First-principles data

According to PET-OMAD-S (machine-learned potential), In2PSb (R3m) has a conventional cell volume (hexagonal axes) of 357.3 Å³ and a number of atoms in the cell of 12. According to PBEsol, at 300 K with vibrations, on the crystal relaxed again in that, perovskite europium manganite has a conventional cell volume of 223.0 Å³ and a number of atoms in the cell of 20. According to MACE-MPA-0 (machine-learned potential), tetragonal Nb5Se4 (#87) has a conventional cell volume of 341.9 Å³ and a number of atoms in the cell of 18. According to r²SCAN+rVV10, celestine (strontium sulfate) (#62) has a conventional cell volume (Z = 4) of 302.2 Å³. At the r²SCAN level, tetragonal Mn3Ge (I4/mmm) shows a conventional cell volume of 102.7 Å³, a number of atoms in the cell of 8 and a volume per atom of 12.84 Å³. At the r²SCAN+U level, NiSc2TiO6 (R3) shows a conventional cell volume (hexagonal axes, Z = 3) of 325.8 Å³. At the r²SCAN level, tetragonal Cu4Ge4Nb5 (#87) shows a conventional cell volume of 390.0 Å³ and a number of formula units Z of 2. According to r²SCAN, monoclinic H2Li4Mn3S6 (#5) has a conventional cell volume of 543.0 Å³ and a number of atoms in the cell of 30.